DFT results

Within DFT-r2SCAN, Ca4Au2Ge [R-3m] is found to have an energy above the convex hull of 84 meV per atom, a cohesive energy of the solid of 3.44 eV/atom, an electronic density of states at the Fermi level N(EF) of 0.30 per eV per atom, a bare Sommerfeld coefficient of 4.97 mJ/(mol K²), a crystallographic density Dx of 5.59 g cm⁻³ and a heat of formation with spin-orbit effects included of -0.717 eV/atom.